First-principles data

PBEsol+DMFT gives Ti2W5 (space group R-3m) an electronic heat capacity coefficient γ of 13.902 mJ/(mol K²). r2SCAN meta-GGA predicts that Ca5Pd4Pt (space group P4/mmm) has an energy above hull of 19 meV/atom, a cohesive energy of 3.97 eV/atom, a states at Fermi level of 0.27 per eV per atom, an unenhanced Sommerfeld coefficient of 6.4 mJ/(mol K²), a density of 6.38 g/cm³ and a formation energy with spin-orbit coupling of -0.699 eV/atom. r2SCAN meta-GGA gives NbRh4Pt2 (space group P1) an energy above hull of 71 meV/atom, a cohesive energy of 5.98 eV/atom, a states at Fermi level of 1.15 per eV per atom, an unenhanced Sommerfeld coefficient of 19.04 mJ/(mol K²), a density of 14.48 g/cm³ and a formation energy with spin-orbit coupling of -0.331 eV/atom. r2SCAN meta-GGA gives Sc6CuAl5 (space group Cmmm) an energy above hull of 23 meV/atom, a cohesive energy of 4.27 eV/atom, a states at Fermi level of 0.51 per eV per atom, an unenhanced Sommerfeld coefficient of 14.3 mJ/(mol K²) and a density of 3.42 g/cm³. r²SCAN+U predicts that Sr3CoIrO6 (space group C2/c) has a vibrational entropy (50 K) of 19 J/(mol K), a vibrational entropy (100 K) of 73 J/(mol K), a vibrational entropy (200 K) of 179 J/(mol K), a vibrational entropy (298 K) of 264 J/(mol K), a vibrational entropy (600 K) of 437 J/(mol K) and a vibrational entropy (1000 K) of 573 J/(mol K). r²SCAN+rVV10 gives Ba2PdUS5 (space group Cmc2_1) an energy above hull of 72 meV/atom, a cohesive energy of 5.12 eV/atom, a states at Fermi level of 0.44 per eV per atom, an unenhanced Sommerfeld coefficient of 9.36 mJ/(mol K²), a density of 5.65 g/cm³ and a formation energy with spin-orbit coupling of -1.766 eV/atom. r2SCAN meta-GGA predicts that D019 WIr3 (space group P63/mmc) has an isochoric heat capacity (50 K) of 26.8 J/(mol K), an isochoric heat capacity (100 K) of 67.2 J/(mol K), an isochoric heat capacity (200 K) of 90.0 J/(mol K), an isochoric heat capacity (298 K) of 95.2 J/(mol K), an isochoric heat capacity (600 K) of 98.8 J/(mol K) and an isochoric heat capacity (1000 K) of 99.2 J/(mol K). PBEsol+DMFT gives SrPdNiBiSb (space group P4/nmm) an electronic heat capacity coefficient γ of 6.330 mJ/(mol K²). r2SCAN meta-GGA predicts that VNi14Sn (space group P4/mmm) has an energy above hull of 51 meV/atom, a cohesive energy of 4.61 eV/atom, a states at Fermi level of 1.14 per eV per atom, an unenhanced Sommerfeld coefficient of 43.0 mJ/(mol K²), a density of 9.22 g/cm³ and a formation energy with spin-orbit coupling of -0.038 eV/atom. PET-OMAD-S (machine-learned potential) gives HfSi (space group Cmcm) a lowest optical phonon at the zone centre (negative if imaginary) of 111.7 cm⁻¹, a mean linear thermal expansion coefficient at 300 K of 8.784 10⁻⁶/K, a mean Grüneisen parameter at 300 K of 1.692, a heat capacity at constant pressure at 300 K of 45.12 J/(mol K) and an entropy at 298.15 K of 57.28 J/(mol K). r2SCAN meta-GGA predicts that Hf (space group R-3m) has an energy above hull of 35 meV/atom, a cohesive energy of 6.33 eV/atom, a states at Fermi level of 0.87 per eV per atom, an unenhanced Sommerfeld coefficient of 2.06 mJ/(mol K²), a density of 13.21 g/cm³ and a formation energy with spin-orbit coupling of 0.034 eV/atom. In experiments on Hf (hexagonal, P63/mmc), the cohesive energy is 6.44 eV per atom. In experiments on Hf (α, A3, P63/mmc), the Sommerfeld coefficient is 2.21 mJ/(mol K²). In experiments on Hf (α, P63/mmc), the density is 13.3 g/cm³. r2SCAN meta-GGA predicts that CuAlCr4Se8 (space group F-43m) has a vibrational entropy (50 K) of 35 J/(mol K), a vibrational entropy (100 K) of 133 J/(mol K), a vibrational entropy (200 K) of 308 J/(mol K), a vibrational entropy (298 K) of 433 J/(mol K), a vibrational entropy (600 K) of 666 J/(mol K) and a vibrational entropy (1000 K) of 843 J/(mol K).